Computed values

According to HSE, Au₂Bi₃ (P6₃/mmc, hexagonal) has a C33 of 100.1 GPa, a C44 of 3.95 GPa, a Poisson's ratio (Hill) of 0.466, a speed of sound (longitudinal, polycrystalline) of 2.572 km s⁻¹, a transverse elastic wave velocity in the polycrystal of 0.652 km s⁻¹ and a Debye temperature from elastic constants of 73.61 K.
According to HSE, CeCu₂Si₂ (I4/mmm, tetragonal) has a C33 of 199 GPa, a C44 of 98.3 GPa and a C66 of 67.9 GPa.